{"formula": "YFeAl11", "sg": "C2/m", "xc": "DFT-r2SCAN", "principal EFG component V_zz at the Y site [×10²¹ V/m²]": -1.41, "η_Q(Y)": 0.96, "principal EFG component V_zz at the Fe site [×10²¹ V/m²]": 1.74, "η_Q(Fe)": 0.26}